Within r2SCAN, orthorhombic BaAu3GaAl (Cmcm, orthorhombic) is found to have a cell volume V (Z = 4) of 593.3 Å³.
InAl5As4Sb2 (P3m1) was studied in r2SCAN, where its cell volume equals 309.9 Å³ and its number of formula units Z equals 1.
monoclinic niobium(IV) sulfide (C2/m, monoclinic) was studied in r2SCAN+rVV10, where its unit cell volume (24 atoms) equals 467.3 Å³.
YAl3S6 (C2/c) was studied in r2SCAN+rVV10, where its unit cell volume equals 806.4 Å³, its number of formula units Z equals 4 and its volume per atom equals 20.16 Å³.
Within PBE, Sc3In2N5 (I4/mmm) is found to have a unit-cell volume of 243.6 Å³ and a number of formula units Z of 2.
tetragonal LaMg4Ni2 (I4/mmm, tetragonal) was studied in r2SCAN, where its unit cell volume (14 atoms) equals 269.8 Å³.
Zn2SeTe (P3m1) was studied in Stillinger-Weber (force field), where its cell volume (4 atoms) equals 102.6 Å³ and its volume per atom equals 25.64 Å³.
Al2SeS2 (I41md) was studied in r2SCAN+rVV10, where its conventional cell volume equals 480.8 Å³ and its number of atoms in the cell equals 20.
Within PBEsol, orthorhombic Ni5Si2 (Cccm, orthorhombic) is found to have a conventional cell volume (Z = 4) of 301.8 Å³ and a volume per atom of 10.78 Å³.
Within rigid-ion Morse (force field), scandium orthoaluminate perovskite (Pnma, orthorhombic) is found to have a unit cell volume (20 atoms) of 189.9 Å³.
zinc blende indium monophosphide (F-43m, cubic) was studied in MACE-MPA-0 (machine-learned potential), where its volume of the conventional unit cell equals 213.8 Å³ and its number of formula units Z equals 4.
YLuO3 (Pm-3m) was studied in MACE-MPA-0 (machine-learned potential), where its unit cell volume (Z = 1) equals 73.76 Å³.
zinc-blende BeSe (F-43m) was studied in r2SCAN, where its unit cell volume (8 atoms) equals 137.9 Å³ and its volume per atom equals 17.24 Å³.
Within r2SCAN, hexagonal NbCrGaC (P63mc, hexagonal) is found to have a cell volume of 101.9 Å³, a number of atoms in the cell of 8 and a volume per atom of 12.74 Å³.
Within r2SCAN, tetragonal Th2Fe3Pd15 (P4/mmm, tetragonal) is found to have a unit-cell volume of 320.6 Å³ and a number of formula units Z of 1.
Within r2SCAN+rVV10, rhombohedral Cs2Si2S5 (R3, rhombohedral) is found to have a unit cell volume (hexagonal axes, Z = 6) of 1709 Å³.
antiperovskite Ca3SnO (Pm-3m) was studied in SevenNet-l3i5 (machine-learned potential), where its cell volume V equals 114.1 Å³, its number of atoms in the cell equals 5 and its volume per atom equals 22.82 Å³.
monoclinic Cu2HgGeSSe3 (Cm, monoclinic) was studied in HSE06, where its unit cell volume (16 atoms) equals 361.5 Å³.
Within PBEsol, rhombohedral Cu3AsSe3S (R3m, rhombohedral) is found to have a cell volume V (hexagonal axes, 24 atoms) of 484.3 Å³ and a volume per atom of 20.18 Å³.
Rb2K4NaMg8Ga8NH2O2F48 (P1) was studied in r2SCAN, where its volume of the conventional unit cell equals 1072 Å³ and its number of atoms in the cell equals 76.
trigonal Na2CoNiO4 (P-3m1, trigonal) was studied in PBEsol, where its unit-cell volume equals 76.39 Å³ and its number of formula units Z equals 1.
Within PET-OMAD-S (machine-learned potential), Ru3Ir (Imm2) is found to have a unit cell volume (Z = 2) of 107.8 Å³ and a volume per atom of 13.48 Å³.
Within r2SCAN, rhombohedral Ga3Sb2 (R-3m, rhombohedral) is found to have a unit cell volume (hexagonal axes) of 342.7 Å³, a number of formula units Z of 3 and a volume per atom of 22.84 Å³.
Within HSE06, orthorhombic cobaltous oxide (Cmc21, orthorhombic) (remark: doubtful: it relaxed to a cell whose proportions differ from the given one's by over 8%) is found to have a unit cell volume of 95.34 Å³, a number of atoms in the cell of 8 and a volume per atom of 11.92 Å³.
rhombohedral Ag2ZrTeO6 (R3, rhombohedral) was studied in MACE-MPA-0 (machine-learned potential), where its volume of the conventional unit cell (hexagonal axes, 30 atoms) equals 442.3 Å³ and its volume per atom equals 14.74 Å³.
cubic TaMo (Pm-3m, cubic) was studied in r2SCAN, where its conventional cell volume (2 atoms) equals 33.23 Å³.
Within r2SCAN, orthorhombic In5PAsSb3 (Imm2, orthorhombic) is found to have a unit cell volume of 635.8 Å³ and a number of formula units Z of 2.
IrO2F2 (I41md) was studied in r2SCAN, where its volume of the unit cell (Z = 4) equals 271.0 Å³.
Within rev-vdW-DF2, rhombohedral tantalum(IV) selenide (R-3m, rhombohedral) is found to have a unit-cell volume (hexagonal axes) of 200.5 Å³, a number of formula units Z of 3 and a volume per atom of 22.27 Å³.
Within HSE06, K2HF (R-3m) is found to have a unit cell volume (hexagonal axes) of 249.7 Å³ and a number of formula units Z of 3.
Within r2SCAN, trigonal Ba3PbTa2O9 (P-3m1, trigonal) is found to have a conventional cell volume (Z = 1) of 237.8 Å³.
Within PBEsol, orthorhombic YAg4In (Cmmm, orthorhombic) is found to have a unit-cell volume (Z = 2) of 242.7 Å³.